DFT results

| Compound | Symmetry | Functional | Result |
|---|---|---|---|
| K2ReI6 | P21/c | PBE | crystallographic density Dx 4.45 g/cm3; energy above the lowest-energy combination of other phases 51 meV/atom; E_coh 2.59 eV/atom |
| LaAc3Fe4O12 | No. 6 | r²SCAN+U | crystallographic density Dx 8.15 g/cm3; energy above the lowest-energy combination of other phases 3 meV/atom |
| NaBeH3 | Pnma | r2SCAN | crystallographic density Dx 1.14 g/cm3; energy above the lowest-energy combination of other phases -12 meV/atom; E_coh 2.63 eV/atom |
| SrIn2 | P63/mmc | r2SCAN | crystallographic density Dx 5.90 g/cm3; energy above the lowest-energy combination of other phases -107 meV/atom; E_coh 2.82 eV/atom; DOS at the Fermi level 0.11 per eV per atom |